r2SCAN+rVV10 gives tetragonal K3BN2 (P42/mnm, no. 136) a volume of the conventional unit cell of 229.7 Å³ and a number of atoms in the cell of 12.
r2SCAN+rVV10 gives monoclinic AsSF (P21/m, no. 11) a volume of the conventional unit cell of 123.6 Å³, a number of formula units Z of 2 and a volume per atom of 20.60 Å³.
rSCAN predicts that hcp Ta (P63/mmc) has a volume of the conventional unit cell (2 atoms) of 36.95 Å³ and a volume per atom of 18.48 Å³.
MACE-MPA-0 (machine-learned potential) predicts that cubic ordered BaHf0.5Ti0.5O3 (Fm-3m, no. 225) has a volume of the conventional unit cell of 558.4 Å³ and a number of atoms in the cell of 40.
SevenNet-l3i5 (machine-learned potential) gives Pb2SnTiO6 (Pmm2) a volume of the conventional unit cell of 149.4 Å³, a number of formula units Z of 1 and a volume per atom of 14.94 Å³.
r²SCAN predicts that Zr2V3Ni (P63/mmc) has a volume of the conventional unit cell (12 atoms) of 191.2 Å³ and a volume per atom of 15.93 Å³.
PBEsol predicts that orthorhombic VWN2 (Pmm2, no. 25) has a volume of the conventional unit cell of 37.10 Å³ and a number of formula units Z of 1.
HSE06 predicts that tetragonal Ag8Ge (I4/mmm, no. 139) has a volume of the conventional unit cell of 318.2 Å³ and a number of atoms in the cell of 18.
r2SCAN+rVV10 predicts that monoclinic In5Ge4Se14 (C2/m, no. 12) has a volume of the conventional unit cell of 1178 Å³, a number of atoms in the cell of 46 and a volume per atom of 25.61 Å³.
PBEsol predicts that CsCl-type CsBr (Pm-3m) has a volume of the conventional unit cell of 76.07 Å³, a number of formula units Z of 1 and a volume per atom of 38.04 Å³.
r2SCAN+rVV10 predicts that trigonal Hg2SeS (P3121, no. 152) has a volume of the conventional unit cell of 300.0 Å³ and a number of formula units Z of 3.
HSE06 gives Be2GaPN4 (I-4) a volume of the conventional unit cell of 136.6 Å³, a number of atoms in the cell of 16 and a volume per atom of 8.540 Å³.
PBEsol+SOC gives tetragonal Ga2Se2Te (I41md, no. 109) a volume of the conventional unit cell of 565.0 Å³ and a number of atoms in the cell of 20.
r²SCAN gives tetragonal ordered Ga0.2Al0.8P0.4As0.6 (I-4m2, no. 119) a volume of the conventional unit cell (20 atoms) of 437.3 Å³.
HSE06 predicts that cubic ScAgCuZn (F-43m, no. 216) has a volume of the conventional unit cell of 263.6 Å³, a number of formula units Z of 4 and a volume per atom of 16.48 Å³.
r²SCAN predicts that rhombohedral HgCd2O3 (R-3m, no. 166) has a volume of the conventional unit cell (hexagonal axes, Z = 3) of 271.6 Å³.
PBEsol gives CsCl-type TiRu a volume of the conventional unit cell of 28.23 Å³ and a number of atoms in the cell of 2.
PBE gives hexagonal TbInO3 (P63cm, no. 185) a volume of the conventional unit cell (Z = 6) of 435.3 Å³.
r²SCAN gives tetragonal Sr4MgIn (P4/mmm, no. 123) a volume of the conventional unit cell of 252.7 Å³, a number of atoms in the cell of 6 and a volume per atom of 42.12 Å³.
LDA gives In2AlGaO6 (Cm) a volume of the conventional unit cell of 237.3 Å³, a number of atoms in the cell of 20 and a volume per atom of 11.87 Å³.
PBEsol gives cubic K2HfWO6 (Fm-3m, no. 225) a volume of the conventional unit cell of 514.1 Å³, a number of atoms in the cell of 40 and a volume per atom of 12.85 Å³.
HSE06 predicts that KNa2TlCl4 (P2/m) has a volume of the conventional unit cell of 221.2 Å³, a number of formula units Z of 1 and a volume per atom of 27.65 Å³.
r²SCAN predicts that hexagonal TiCuGe (P-62m, no. 189) has a volume of the conventional unit cell of 130.4 Å³ and a number of formula units Z of 3.
r²SCAN predicts that orthorhombic Ir3RuO8 (Immm, no. 71) has a volume of the conventional unit cell (Z = 2) of 253.3 Å³.